| crystal | symmetry | system | functional | remark | result |
|---|---|---|---|---|---|
| BaCu6O4 | P21/c | temperature: 300 | Boltzmann equation in PET-MAD, on a structure that the potential relaxed and DFT didn't | - | mean lattice thermal conductivity at 300 K by the Boltzmann equation in a learned potential 0.58 W/(m K); lattice thermal conductivity in its best direction at 300 K by the Boltzmann equation in a learned potential 0.61 W/(m K); lattice thermal conductivity in its worst direction at 300 K by the Boltzmann equation in a learned potential 0.54 W/(m K); ratio of the best direction's lattice thermal conductivity to the worst's at 300 K by the Boltzmann equation in a learned potential 1.12; mean lattice thermal conductivity with one isotope of each element at 300 K by the Boltzmann equation in a learned potential 0.58 W/(m K); mean width of the phonons, as a share of their frequency, at 300 K by the Boltzmann equation in a learned potential 6.15 % |
| PtPdNd₂O₅ | No. 10 | temperature: 300 | Boltzmann equation in PET-OMat, on a structure that the potential relaxed and DFT didn't | - | mean lattice thermal conductivity at 300 K by the Boltzmann equation in a learned potential 5.70 W/(m K); lattice thermal conductivity in its best direction at 300 K by the Boltzmann equation in a learned potential 6.83 W/(m K); lattice thermal conductivity in its worst direction at 300 K by the Boltzmann equation in a learned potential 4.89 W/(m K); ratio of the best direction's lattice thermal conductivity to the worst's at 300 K by the Boltzmann equation in a learned potential 1.40; mean lattice thermal conductivity with one isotope of each element at 300 K by the Boltzmann equation in a learned potential 5.78 W/(m K); mean width of the phonons, as a share of their frequency, at 300 K by the Boltzmann equation in a learned potential 1.38 % |
| HgBaS₂ | No. 62 | temperature: 300 | Boltzmann equation in PET-OMat, on a structure that the potential relaxed and DFT didn't | - | mean lattice thermal conductivity at 300 K by the Boltzmann equation in a learned potential 0.76 W/(m K); lattice thermal conductivity in its best direction at 300 K by the Boltzmann equation in a learned potential 1.29 W/(m K); lattice thermal conductivity in its worst direction at 300 K by the Boltzmann equation in a learned potential 0.46 W/(m K); ratio of the best direction's lattice thermal conductivity to the worst's at 300 K by the Boltzmann equation in a learned potential 2.78; mean lattice thermal conductivity with one isotope of each element at 300 K by the Boltzmann equation in a learned potential 0.76 W/(m K); mean width of the phonons, as a share of their frequency, at 300 K by the Boltzmann equation in a learned potential 6.91 % |
| Ca2VO3 | P-3m1 | temperature: 300 | Boltzmann equation in PET-OMat, on a structure that the potential relaxed and DFT didn't | without scattering by spins | mean lattice thermal conductivity at 300 K by the Boltzmann equation in a learned potential 22.65 W/(m K); lattice thermal conductivity in its best direction at 300 K by the Boltzmann equation in a learned potential 23.07 W/(m K); lattice thermal conductivity in its worst direction at 300 K by the Boltzmann equation in a learned potential 21.80 W/(m K); ratio of the best direction's lattice thermal conductivity to the worst's at 300 K by the Boltzmann equation in a learned potential 1.06; mean lattice thermal conductivity with one isotope of each element at 300 K by the Boltzmann equation in a learned potential 23.44 W/(m K); lattice thermal conductivity along a at 300 K by the Boltzmann equation in a learned potential 23.07 W/(m K) |
| Pb3Ge10Te10S3 | R3 | temperature: 300 | Boltzmann equation in PET-MAD, on a structure that the potential relaxed and DFT didn't | - | mean lattice thermal conductivity at 300 K by the Boltzmann equation in a learned potential 0.83 W/(m K); lattice thermal conductivity in its best direction at 300 K by the Boltzmann equation in a learned potential 1.00 W/(m K); lattice thermal conductivity in its worst direction at 300 K by the Boltzmann equation in a learned potential 0.49 W/(m K); ratio of the best direction's lattice thermal conductivity to the worst's at 300 K by the Boltzmann equation in a learned potential 2.04; mean lattice thermal conductivity with one isotope of each element at 300 K by the Boltzmann equation in a learned potential 0.83 W/(m K); mean width of the phonons, as a share of their frequency, at 300 K by the Boltzmann equation in a learned potential 2.73 % |